At the DFT (r2SCAN) level, Er5S7 (C2/m, no. 12) shows an unscreened Drude plasma energy of 2.25 eV, a minimum unscreened plasma energy over polarizations of 0.98 eV, an energy of the lowest-lying plasmon of 1.27 eV, a transparency window width above the plasmon energy of 0.18 eV, an opaque-surface solar absorptance α_sol of 77 % and a visible transmittance T_vis at a film thickness of 10 nm of 87 %.

According to DFT (r2SCAN), SrMg6Cu6 (Immm, no. 71) has an unscreened Drude plasma energy of 5.44 eV, a minimum unscreened plasma energy over polarizations of 5.25 eV, an energy of the lowest-lying plasmon of 10.92 eV, a LSPR quality factor −ε′/ε″ (λ = 633 nm) of 2.5, an opaque-surface solar absorptance α_sol of 19 % and a visible transmittance T_vis at a film thickness of 10 nm of 43 %.

According to DFT (r2SCAN), La4Mg3Zn (P4/mmm) has an unscreened Drude plasma energy of 2.82 eV, a minimum unscreened plasma energy over polarizations of 2.46 eV, an energy of the lowest-lying plasmon of 4.85 eV, a transparency window width above the plasmon energy of 0.00 eV, a LSPR quality factor −ε′/ε″ (λ = 633 nm) of 0.35 and an opaque-surface solar absorptance α_sol of 39 %.

At the DFT (r2SCAN) level, Sc3HfZr4 (Pmm2, no. 25) shows an unscreened Drude plasma energy of 3.12 eV, a minimum unscreened plasma energy over polarizations of 2.44 eV, an energy of the lowest-lying plasmon of 15.13 eV, an opaque-surface solar absorptance α_sol of 43 %, a visible transmittance T_vis at a film thickness of 10 nm of 21 % and a bandwidth of hyperbolic dispersion of 0.00 eV.

At the DFT (r2SCAN) level, V2Mo3Cr (Cmmm) shows an unscreened Drude plasma energy of 6.96 eV, a minimum unscreened plasma energy over polarizations of 6.80 eV, an energy of the lowest-lying plasmon of 11.16 eV, a LSPR quality factor −ε′/ε″ (λ = 633 nm) of 0.02, an opaque-surface solar absorptance α_sol of 34 % and a visible transmittance T_vis at a film thickness of 10 nm of 14 %.

According to DFT (r2SCAN), NbPd2Pt5 (I4/mmm) has an unscreened Drude plasma energy of 3.66 eV, a minimum unscreened plasma energy over polarizations of 2.87 eV, a LSPR quality factor −ε′/ε″ (λ = 633 nm) of 0.33, an opaque-surface solar absorptance α_sol of 31 %, a visible transmittance T_vis at a film thickness of 10 nm of 15 % and a bandwidth of hyperbolic dispersion of 0.00 eV.

According to DFT (r2SCAN), Ru2Si (C2/m, no. 12) has an unscreened Drude plasma energy of 4.15 eV, a minimum unscreened plasma energy over polarizations of 2.39 eV, an opaque-surface solar absorptance α_sol of 38 %, a visible transmittance T_vis at a film thickness of 10 nm of 12 %, a bandwidth of hyperbolic dispersion of 0.00 eV and an interband ε_2 averaged over 800–2500 nm of 44.

According to DFT (r2SCAN), Sc6Pd5Ge (Immm) has an unscreened Drude plasma energy of 4.41 eV, a minimum unscreened plasma energy over polarizations of 4.07 eV, an energy of the lowest-lying plasmon of 12.38 eV, a LSPR quality factor −ε′/ε″ (λ = 633 nm) of 0.57, an opaque-surface solar absorptance α_sol of 41 % and a visible transmittance T_vis at a film thickness of 10 nm of 55 %.

At the DFT (r2SCAN) level, Mg3Ga4 (Immm, no. 71) shows an unscreened Drude plasma energy of 8.37 eV, a minimum unscreened plasma energy over polarizations of 7.04 eV, an energy of the lowest-lying plasmon of 13.24 eV, a LSPR quality factor −ε′/ε″ (λ = 633 nm) of 0.95, an opaque-surface solar absorptance α_sol of 16 % and a visible transmittance T_vis at a film thickness of 10 nm of 10 %.

At the DFT (r2SCAN) level, LaY2Ga6 (P6/mmm, no. 191) shows an unscreened Drude plasma energy of 4.18 eV, a minimum unscreened plasma energy over polarizations of 3.79 eV, an energy of the lowest-lying plasmon of 13.68 eV, an opaque-surface solar absorptance α_sol of 50 %, a visible transmittance T_vis at a film thickness of 10 nm of 29 % and a bandwidth of hyperbolic dispersion of 0.00 eV.

According to DFT (r2SCAN), Sr2Au4GaSn3 (P-4m2) has an unscreened Drude plasma energy of 5.36 eV, a minimum unscreened plasma energy over polarizations of 4.87 eV, an energy of the lowest-lying plasmon of 11.93 eV, a LSPR quality factor −ε′/ε″ (λ = 633 nm) of 0.43, an opaque-surface solar absorptance α_sol of 36 % and a visible transmittance T_vis at a film thickness of 10 nm of 32 %.

According to DFT (r2SCAN), LaInGa (Imma, no. 74) has an unscreened Drude plasma energy of 3.64 eV, a minimum unscreened plasma energy over polarizations of 3.03 eV, an energy of the lowest-lying plasmon of 12.23 eV, an opaque-surface solar absorptance α_sol of 50 %, a visible transmittance T_vis at a film thickness of 10 nm of 30 % and a bandwidth of hyperbolic dispersion of 0.00 eV.